Q: What does r²SCAN+U give for Bi4Cu3V2O14 (space group P-1)?
A: The V 3d electron count per atom (filled states) is 3.0, the barycentre of the filled part of the V 3d band referenced to the valence band edge E$_{v}$ is -3.51 eV, the O 2p electron count per atom (filled states) is 5.0 and the barycentre of the filled part of the O 2p band referenced to the valence band edge E$_{v}$ is -2.77 eV.

Q: What does r²SCAN+rVV10 give for C$_{10}$H$_{10}$CdCl$_{4}$N$_{2}$ (space group C2/c, no. 15)?
A: The C 2p electron count per atom (filled states) is 2.7, the barycentre of the filled part of the C 2p band referenced to the valence band edge E$_{v}$ is -5.24 eV, the Cl 3p electron count per atom (filled states) is 5.7 and the barycentre of the filled part of the Cl 3p band referenced to the valence band edge E$_{v}$ is -0.85 eV.

Task: estimate the r²SCAN+U result for Li$_{6}$MnFe$_{3}$P$_{6}$O$_{24}$ (space group P1, no. 1).
Answer: Mn 3d electron count per atom (filled states) 4.9, barycentre of the filled part of the Mn 3d band referenced to the valence band edge E$_{v}$ -3.48 eV, Fe 3d electron count per atom (filled states) 5.6, barycentre of the filled part of the Fe 3d band referenced to the valence band edge E$_{v}$ -6.20 eV, P 3p electron count per atom (filled states) 1.0 and barycentre of the filled part of the P 3p band referenced to the valence band edge E$_{v}$ -5.55 eV

Q: What does DFT-r2SCAN give for RuV$_{2}$Ge (space group Ama2, no. 40)?
A: The V 3d electron count per atom (filled states) is 4.0, the barycentre of the filled part of the V 3d band referenced to the Fermi energy is -2.20 eV, the Ru 4d electron count per atom (filled states) is 7.4, the barycentre of the filled part of the Ru 4d band referenced to the Fermi energy is -3.45 eV, the Ge 4s electron count per atom (filled states) is 1.3 and the barycentre of the filled part of the Ge 4s band referenced to the Fermi energy is -10.37 eV.

Task: estimate the r²SCAN+rVV10 result for Ni$_{3}$Cs$_{2}$Se$_{4}$ (space group Fmmm, no. 69).
Answer: Cs 5p electron count per atom (filled states) 6.0, barycentre of the filled part of the Cs 5p band referenced to the valence band edge E$_{v}$ -9.09 eV, Ni 3d electron count per atom (filled states) 8.8, barycentre of the filled part of the Ni 3d band referenced to the valence band edge E$_{v}$ -1.44 eV, Se 4p electron count per atom (filled states) 4.7 and barycentre of the filled part of the Se 4p band referenced to the valence band edge E$_{v}$ -3.46 eV

Q: What does DFT-r2SCAN give for InNi$_{3}$As (space group Pbcm, no. 57)?
A: The Ni 3d electron count per atom (filled states) is 8.9, the barycentre of the filled part of the Ni 3d band referenced to the Fermi energy is -2.04 eV, the In 5s electron count per atom (filled states) is 1.2, the barycentre of the filled part of the In 5s band referenced to the Fermi energy is -6.13 eV, the In 5p electron count per atom (filled states) is 2.2 and the barycentre of the filled part of the In 5p band referenced to the Fermi energy is -3.79 eV.

Q: What does DFT-r2SCAN give for PdGeSb (space group P2$_{1}$/c, no. 14)?
A: The Sb 5s electron count per atom (filled states) is 1.7, the barycentre of the filled part of the Sb 5s band referenced to the Fermi energy is -9.40 eV, the Sb 5p electron count per atom (filled states) is 3.2 and the barycentre of the filled part of the Sb 5p band referenced to the Fermi energy is -3.17 eV.

Task: estimate the DFT-r2SCAN result for BaF5In (space group Immm).
Answer: Ba 5p electron count per atom (filled states) 5.9, barycentre of the filled part of the Ba 5p band referenced to the valence band edge E$_{v}$ -8.37 eV, In 5s electron count per atom (filled states) 0.4, barycentre of the filled part of the In 5s band referenced to the valence band edge E$_{v}$ -3.84 eV, In 5p electron count per atom (filled states) 0.5 and barycentre of the filled part of the In 5p band referenced to the valence band edge E$_{v}$ -2.11 eV

Task: estimate the r²SCAN+rVV10 result for C$_{3}$H$_{14}$F$_{2}$N$_{2}$O$_{13}$S$_{2}$U$_{2}$ (space group P2$_{1}$, no. 4).
Answer: S 3p electron count per atom (filled states) 1.2, barycentre of the filled part of the S 3p band referenced to the valence band edge E$_{v}$ -5.91 eV, F 2p electron count per atom (filled states) 5.5 and barycentre of the filled part of the F 2p band referenced to the valence band edge E$_{v}$ -3.14 eV

Q: What does DFT-r2SCAN give for Ni$_{12}$VSb$_{3}$ (space group P4/mmm, no. 123)?
A: The Sb 5p electron count per atom (filled states) is 3.6 and the barycentre of the filled part of the Sb 5p band referenced to the Fermi energy is -5.46 eV.

Q: What does DFT-r2SCAN give for InIrSr$_{2}$ (space group Amm2, no. 38)?
A: The Ir 5d electron count per atom (filled states) is 8.6, the barycentre of the filled part of the Ir 5d band referenced to the Fermi energy is -1.68 eV, the In 5s electron count per atom (filled states) is 1.6, the barycentre of the filled part of the In 5s band referenced to the Fermi energy is -5.72 eV, the In 5p electron count per atom (filled states) is 2.7 and the barycentre of the filled part of the In 5p band referenced to the Fermi energy is -2.02 eV.

Task: estimate the DFT-r2SCAN result for ZnRhY$_{2}$ (space group P2$_{1}$/m, no. 11).
Answer: Y 4d electron count per atom (filled states) 2.1, barycentre of the filled part of the Y 4d band referenced to the Fermi energy -1.90 eV, Rh 4d electron count per atom (filled states) 8.5, barycentre of the filled part of the Rh 4d band referenced to the Fermi energy -2.43 eV, Zn 3d electron count per atom (filled states) 9.9 and barycentre of the filled part of the Zn 3d band referenced to the Fermi energy -7.49 eV